{"formula": "trigonal Zr3GaC2Bi", "sg": "P3m1", "xc": "DFT (r2SCAN)", "conventional cell volume [Å³]": 124.2, "number of atoms in the cell": 7}
{"formula": "trigonal BAl5N6", "sg": "P3m1", "xc": "MACE-MPA-0 (machine-learned potential)", "conventional cell volume [Å³]": 118.9, "number of formula units Z": 1}
{"formula": "rhombohedral nickel(III) fluoride", "sg": "R-3c", "xc": "hybrid DFT (HSE06)", "conventional cell volume (hexagonal axes, 24 atoms) [Å³]": 271.8}
{"formula": "rocksalt scandium(III) nitride", "sg": "Fm-3m", "xc": "BEEF-vdW", "conventional cell volume [Å³]": 92.16, "number of formula units Z": 4}
{"formula": "Ba5CdO6", "sg": "Pmmm", "xc": "SevenNet-l3i5 (machine-learned potential)", "conventional cell volume [Å³]": 247.4, "number of formula units Z": 1}
{"formula": "orthorhombic CrAlS3", "sg": "Cmc21", "xc": "r2SCAN+rVV10", "conventional cell volume (20 atoms) [Å³]": 385.9}
{"formula": "tetragonal TaTiSi", "sg": "P4/nmm", "xc": "DFT-PBEsol", "conventional cell volume (Z = 2) [Å³]": 97.39, "volume per atom [Å³]": 16.23}
{"formula": "cadmium(II) telluride", "xc": "DFT-PBEsol", "conventional cell volume (8 atoms) [Å³]": 273.3}